[r²SCAN] Zn4AuZr (space group P6/mmm, hexagonal): plasma energy ħω_p = 5.41 eV, √⟨v_F²⟩ = 6.85 ×10⁵ m/s, ρ0 × λ = 12.1 ×10⁻¹⁶ Ω m², plasma frequency along the direction where it is lowest = 4.80 eV, Drude plasma energy (maximum over directions) = 6.46 eV, resistivity–mean free path product along the best axis = 8.91 ×10⁻¹⁶ Ω m²
[r²SCAN] fluorite-type NpH2: plasma energy ħω_p = 2.50 eV, √⟨v_F²⟩ = 3.35 ×10⁵ m/s
[r²SCAN] SnZn8Mg3 (space group P3m1, trigonal): plasma energy ħω_p = 5.48 eV, √⟨v_F²⟩ = 8.60 ×10⁵ m/s, ρ0 × λ = 15.1 ×10⁻¹⁶ Ω m², plasma frequency along the direction where it is lowest = 5.25 eV, Drude plasma energy (maximum over directions) = 5.59 eV, resistivity–mean free path product along the best axis = 14.6 ×10⁻¹⁶ Ω m²
[r²SCAN] In3AuLa2 (space group Pmm2, orthorhombic): plasma energy ħω_p = 3.48 eV, √⟨v_F²⟩ = 4.44 ×10⁵ m/s, ρ0 × λ = 19.6 ×10⁻¹⁶ Ω m², plasma frequency along the direction where it is lowest = 2.67 eV, Drude plasma energy (maximum over directions) = 4.47 eV, resistivity–mean free path product along the best axis = 11.4 ×10⁻¹⁶ Ω m²
[r²SCAN+rVV10] Y4BeI5 (space group C2/m): plasma energy ħω_p = 1.45 eV, √⟨v_F²⟩ = 2.98 ×10⁵ m/s, ρ0 × λ = 73.5 ×10⁻¹⁶ Ω m², plasma frequency along the direction where it is lowest = 0.90 eV, Drude plasma energy (maximum over directions) = 2.12 eV, resistivity–mean free path product along the best axis = 37.5 ×10⁻¹⁶ Ω m²
[r²SCAN+rVV10] Sn3As (space group Pmm2): plasma energy ħω_p = 6.26 eV, √⟨v_F²⟩ = 10.0 ×10⁵ m/s, ρ0 × λ = 13.6 ×10⁻¹⁶ Ω m², plasma frequency along the direction where it is lowest = 5.40 eV, Drude plasma energy (maximum over directions) = 6.83 eV, resistivity–mean free path product along the best axis = 12.3 ×10⁻¹⁶ Ω m²
[r²SCAN] TiCoC (space group P-62m): plasma energy ħω_p = 2.14 eV, √⟨v_F²⟩ = 2.48 ×10⁵ m/s, ρ0 × λ = 28.9 ×10⁻¹⁶ Ω m², plasma frequency along the direction where it is lowest = 1.97 eV, Drude plasma energy (maximum over directions) = 2.44 eV, resistivity–mean free path product along the best axis = 24.7 ×10⁻¹⁶ Ω m²
[r²SCAN] Zn2Cu2Sr (space group I4/mmm, tetragonal): plasma energy ħω_p = 6.07 eV, √⟨v_F²⟩ = 7.35 ×10⁵ m/s, ρ0 × λ = 11.1 ×10⁻¹⁶ Ω m², plasma frequency along the direction where it is lowest = 5.02 eV, Drude plasma energy (maximum over directions) = 6.54 eV, resistivity–mean free path product along the best axis = 9.66 ×10⁻¹⁶ Ω m²
[r²SCAN] Ag3F5 (space group C2/m): plasma energy ħω_p = 0.81 eV, √⟨v_F²⟩ = 1.22 ×10⁵ m/s, ρ0 × λ = 97.3 ×10⁻¹⁶ Ω m², plasma frequency along the direction where it is lowest = 0.57 eV, Drude plasma energy (maximum over directions) = 0.94 eV, resistivity–mean free path product along the best axis = 72.8 ×10⁻¹⁶ Ω m²
[r²SCAN] YFe3Ga2 (space group P6/mmm): plasma energy ħω_p = 3.94 eV, √⟨v_F²⟩ = 4.14 ×10⁵ m/s, ρ0 × λ = 16.8 ×10⁻¹⁶ Ω m², plasma frequency along the direction where it is lowest = 2.81 eV, Drude plasma energy (maximum over directions) = 5.55 eV, resistivity–mean free path product along the best axis = 10.6 ×10⁻¹⁶ Ω m²
[r²SCAN] InCu2Pt5 (space group Pbam, orthorhombic): plasma energy ħω_p = 4.07 eV, √⟨v_F²⟩ = 4.36 ×10⁵ m/s, ρ0 × λ = 14.3 ×10⁻¹⁶ Ω m², plasma frequency along the direction where it is lowest = 3.87 eV, Drude plasma energy (maximum over directions) = 4.22 eV, resistivity–mean free path product along the best axis = 13.2 ×10⁻¹⁶ Ω m²
[r²SCAN] GaAuLi2 (space group F-43m, cubic): plasma energy ħω_p = 7.87 eV, √⟨v_F²⟩ = 11.1 ×10⁵ m/s, ρ0 × λ = 8.94 ×10⁻¹⁶ Ω m²
[r²SCAN] Ir4RhY5 (space group P4/mmm, tetragonal): plasma energy ħω_p = 3.21 eV, √⟨v_F²⟩ = 5.66 ×10⁵ m/s, ρ0 × λ = 31.0 ×10⁻¹⁶ Ω m², plasma frequency along the direction where it is lowest = 2.81 eV, Drude plasma energy (maximum over directions) = 3.90 eV, resistivity–mean free path product along the best axis = 22.2 ×10⁻¹⁶ Ω m²
[r²SCAN] ScSe (space group P63/mmc): plasma energy ħω_p = 3.63 eV, √⟨v_F²⟩ = 4.19 ×10⁵ m/s, ρ0 × λ = 16.5 ×10⁻¹⁶ Ω m², plasma frequency along the direction where it is lowest = 3.12 eV, Drude plasma energy (maximum over directions) = 4.47 eV, resistivity–mean free path product along the best axis = 10.7 ×10⁻¹⁶ Ω m²
[r²SCAN+rVV10] Cr3RhTe8 (space group R-3m): plasma energy ħω_p = 3.30 eV, √⟨v_F²⟩ = 5.06 ×10⁵ m/s, ρ0 × λ = 24.2 ×10⁻¹⁶ Ω m², plasma frequency along the direction where it is lowest = 2.53 eV, Drude plasma energy (maximum over directions) = 3.62 eV, resistivity–mean free path product along the best axis = 19.8 ×10⁻¹⁶ Ω m²
[r²SCAN+rVV10] Ba2SnTeSe5 (space group Cmc21): plasma energy ħω_p = 2.78 eV, √⟨v_F²⟩ = 8.72 ×10⁵ m/s, ρ0 × λ = 56.2 ×10⁻¹⁶ Ω m², plasma frequency along the direction where it is lowest = 0.26 eV, Drude plasma energy (maximum over directions) = 4.79 eV, resistivity–mean free path product along the best axis = 19.0 ×10⁻¹⁶ Ω m²
[r²SCAN] Mg3Sr2 (space group Cmce, orthorhombic): plasma energy ħω_p = 3.51 eV, √⟨v_F²⟩ = 4.60 ×10⁵ m/s, ρ0 × λ = 20.3 ×10⁻¹⁶ Ω m², plasma frequency along the direction where it is lowest = 2.79 eV, Drude plasma energy (maximum over directions) = 3.88 eV, resistivity–mean free path product along the best axis = 17.6 ×10⁻¹⁶ Ω m²
[r²SCAN] AuRh6Sc5 (space group Immm, orthorhombic): plasma energy ħω_p = 3.99 eV, √⟨v_F²⟩ = 5.51 ×10⁵ m/s, ρ0 × λ = 18.4 ×10⁻¹⁶ Ω m², plasma frequency along the direction where it is lowest = 3.69 eV, Drude plasma energy (maximum over directions) = 4.15 eV, resistivity–mean free path product along the best axis = 16.3 ×10⁻¹⁶ Ω m²
[r²SCAN] Sn3Ca4Sr3N2 (space group Cmmm, orthorhombic): plasma energy ħω_p = 1.93 eV, √⟨v_F²⟩ = 4.83 ×10⁵ m/s, ρ0 × λ = 66.6 ×10⁻¹⁶ Ω m², plasma frequency along the direction where it is lowest = 0.53 eV, Drude plasma energy (maximum over directions) = 2.56 eV, resistivity–mean free path product along the best axis = 38.6 ×10⁻¹⁶ Ω m²
[r²SCAN] Ga2AgSc5 (space group I4/mcm, tetragonal): plasma energy ħω_p = 1.61 eV, √⟨v_F²⟩ = 1.52 ×10⁵ m/s, ρ0 × λ = 32.2 ×10⁻¹⁶ Ω m², plasma frequency along the direction where it is lowest = 1.43 eV, Drude plasma energy (maximum over directions) = 1.70 eV, resistivity–mean free path product along the best axis = 30.6 ×10⁻¹⁶ Ω m²
[r²SCAN] Pd3RhCa4 (space group P4/mmm, tetragonal): plasma energy ħω_p = 4.16 eV, √⟨v_F²⟩ = 5.94 ×10⁵ m/s, ρ0 × λ = 18.0 ×10⁻¹⁶ Ω m², plasma frequency along the direction where it is lowest = 4.06 eV, Drude plasma energy (maximum over directions) = 4.37 eV, resistivity–mean free path product along the best axis = 16.2 ×10⁻¹⁶ Ω m²
[r²SCAN] AuPdCo (space group P4/nmm, tetragonal): plasma energy ħω_p = 5.75 eV, √⟨v_F²⟩ = 5.06 ×10⁵ m/s, ρ0 × λ = 10.4 ×10⁻¹⁶ Ω m², plasma frequency along the direction where it is lowest = 5.60 eV, Drude plasma energy (maximum over directions) = 5.83 eV, resistivity–mean free path product along the best axis = 9.41 ×10⁻¹⁶ Ω m²
[r²SCAN] YSc7 (space group Fm-3m): plasma energy ħω_p = 1.60 eV, √⟨v_F²⟩ = 1.52 ×10⁵ m/s, ρ0 × λ = 31.8 ×10⁻¹⁶ Ω m²
[r²SCAN] PtRh2Mg3Y3 (space group P-62m, hexagonal): plasma energy ħω_p = 3.20 eV, √⟨v_F²⟩ = 3.40 ×10⁵ m/s, ρ0 × λ = 18.7 ×10⁻¹⁶ Ω m², plasma frequency along the direction where it is lowest = 2.93 eV, Drude plasma energy (maximum over directions) = 3.68 eV, resistivity–mean free path product along the best axis = 14.1 ×10⁻¹⁶ Ω m²